Simulation summary

| Formula | Symmetry | Case | Theory | Result | lab value |
|---|---|---|---|---|---|
| orthorhombic Rb2AgBi | No. 63 | - | r2SCAN+rVV10 | convex hull distance ΔE_hull 0.0 meV atom⁻¹; cohesive energy Ec 2.23 eV per atom; density 5.27 g/cm³; SOC-corrected formation energy -0.376 eV per atom | - |
| tetragonal RbAg2SbSe4 | No. 121 | - | r2SCAN+rVV10 | conduction-band effective mass 0.20 m0 | - |
| orthorhombic Li2Cu2SiTe3Se | No. 31 | - | DFT-HSE06 | calculated energy gap 1.63 eV | - |
| hexagonal MnNb4S8 | No. 194 | - | DFT-r2SCAN | d ln M/d ln V 0.71; bulk modulus 58.9 GPa | - |
| SiP | R3m | - | r2SCAN+rVV10 | modulus of rigidity 31.3 GPa; Young's modulus of elasticity 75.2 GPa; Poisson's ratio ν 0.20; density 2.38 g/cm³; bulk modulus 27.1 GPa; universal elastic anisotropy index 7.2 | SiP (Cmc21): density = 2.4 g/cm³ (powder) |
| monoclinic TlMgTiCl6 | No. 9 | - | r2SCAN+U+rVV10 | Ti magnetic moment 0.84 Bohr magnetons | - |
| Co2AuSi4 | R-3m | - | DFT-r2SCAN | colour parameter L* 73; CIE 1976 a* coordinate 9; CIELAB yellow-blue coordinate b* 7; CIELAB chroma C* 12 | - |
| tetragonal Fe3Rh4Ge | No. 123 | - | DFT-r2SCAN | 400–700 nm absorption cross section per volume of a sphere in water in the small-particle limit 9.5 μm²/μm³; 700–1350 nm absorption cross section per volume of a sphere in water in the small-particle limit 2.6 μm²/μm³ | - |
| Pt7Sb | Fm-3m | - | the Boltzmann equation for a metal (on r2SCAN's electron-phonon coupling, with PBEsol's spin-orbit correction) | electronic mean free path ℓ at T = 300 K from r²SCAN, with any spin–orbit coupling correction included 2.6 nm; intrinsic (phonon-limited) resistivity ρe-ph at T = 300 K (r²SCAN plus SOC correction, if any) 70.99 μΩ·cm; electrical resistivity of a square nanowire 8 nm wide at 300 K (r2SCAN, with any SOC correction) 83.4 μΩ·cm; Drude momentum relaxation time of electrons at 300 K in r2SCAN, with any spin-orbit coupling correction included 6.9 fs; maximum-to-minimum directional resistivity ratio 1.00; intrinsic (phonon-limited) resistivity along the easy transport direction at 300 K 70.99 μΩ·cm | - |
| rhombohedral Ga4AlN5 | No. 160 | - | DFT-r2SCAN | conduction-band effective mass 0.20 m0 | - |
| orthorhombic tin dioxide (SnO2) | No. 61 | +1% biaxial strain in the (001) plane | DFT-PBEsol | lowest zone-center optical phonon frequency (negative if imaginary) 81.83 cm^-1 | - |
| monoclinic In3GaN4 | No. 8 | - | DFT-r2SCAN | rms deviation of nitrogen atoms from their equilibrium positions along one axis at 0 K 5.2 pm; rms deviation of nitrogen atoms from their equilibrium positions along one axis at 300 K 7.3 pm; rms deviation of gallium atoms from their equilibrium positions along one axis at 0 K 3.7 pm; rms deviation of gallium atoms from their equilibrium positions along one axis at 300 K 6.7 pm; rms deviation of indium atoms from their equilibrium positions along one axis at 0 K 3.4 pm; rms deviation of indium atoms from their equilibrium positions along one axis at 300 K 7.0 pm | - |